Computed values

[DFT (LDA)] GeNb3C3Sn in Pmm2, ε_biax = +0.5% in the (001) plane: density of states within about 0.2 eV of the Fermi level = 0.509 states/eV per atom
[DFT (r2SCAN)] In3NAs2 in P3m1: density of states within about 0.2 eV of the Fermi level = 0.108 states/eV per atom
[AM05] V2PdCu in P4/mmm, [001]–[110] shear strain: +4.5%: density of states within about 0.2 eV of the Fermi level = 0.989 states/eV per atom, mean Fermi velocity = 3.114 10⁵ m/s, energy relative to the unstrained cell = 10.19 meV/atom, shear stress = 5.612 GPa
[hybrid DFT (HSE06)] BaYTe2 in R-3m: density of states within about 0.2 eV of the Fermi level = 0.415 states/eV per atom, mean Fermi velocity = 6.125 10⁵ m/s
[DFT (r2SCAN)] (110) Ba9Ga4 surface in I4/m, thickness t = 9.4 Å: density of states within about 0.2 eV of the Fermi level = 1.366 states/eV per atom
[vdW-DF3-opt1] Sc2HfGa5 in I4mm: density of states within about 0.2 eV of the Fermi level = 0.485 states/eV per atom
[WC] NiAs-type PtBi in P63/mmc: density of states within about 0.2 eV of the Fermi level = 0.482 states/eV per atom, mean Fermi velocity = 8.735 10⁵ m/s
[DFT (LDA)] B2 RhZr: density of states within about 0.2 eV of the Fermi level = 0.950 states/eV per atom, mean Fermi velocity = 5.511 10⁵ m/s
[r2SCAN+SOC] IrRh3 in I4/mmm: density of states within about 0.2 eV of the Fermi level = 1.129 states/eV per atom, mean Fermi velocity = 4.631 10⁵ m/s
[DFT (r2SCAN)] HfZr3NbN5 in Imm2, [001]–[010] shear strain: +6.75%: density of states within about 0.2 eV of the Fermi level = 0.358 states/eV per atom, energy relative to the unstrained cell = 19.44 meV/atom, shear stress = 7.717 GPa
[optB88-vdW] TiAg3 in P63/mmc, ε_biax = -2% in the (0001) plane: density of states within about 0.2 eV of the Fermi level = 1.056 states/eV per atom, spin polarisation near the Fermi level = 28.76 %, largest spin moment on one atom = 0.749 μB
[hybrid DFT (HSE06)] CaAuAs in P-62m (remark: doubtful): density of states within about 0.2 eV of the Fermi level = 0.023 states/eV per atom
[OFR2] Fe7Ga in I4/mmm, ε_biax = +3% in the (110) plane, all other strains zero: density of states within about 0.2 eV of the Fermi level = 0.538 states/eV per atom, spin polarisation near the Fermi level = -30.70 %, largest spin moment on one atom = 2.542 μB
[DFT (LDA)] (10-10) PtAg5 surface in P-62m, thickness t = 17.0 Å: density of states within about 0.2 eV of the Fermi level = 0.297 states/eV per atom
[hybrid DFT (HSE06)] Ag3In in P63/mmc, in the Pd3In lattice: density of states within about 0.2 eV of the Fermi level = 0.258 states/eV per atom
[hybrid DFT (HSE06)] LaPt3B in P4mm: density of states within about 0.2 eV of the Fermi level = 0.096 states/eV per atom